Si4GeSn3 (Pmm2), at 2 GPa
functional: HISS
minimum optical phonon frequency ω$_{min}$ at the Γ point (imaginary modes negative): 73.36 cm^-1

ZrGa$_2$ (Cmcm, #63)
functional: DFT (PBEsol)
minimum optical phonon frequency ω$_{min}$ at the Γ point (imaginary modes negative): 74.67 cm^-1

Ti$_3$Ru (Immm, #71), biaxially strained by +2% in the (001) plane
functional: r2SCAN meta-GGA
minimum optical phonon frequency ω$_{min}$ at the Γ point (imaginary modes negative): 168.3 cm^-1

TaNb (P2$_1$/m, #11)
functional: HSE06 hybrid DFT
minimum optical phonon frequency ω$_{min}$ at the Γ point (imaginary modes negative): 77.50 cm^-1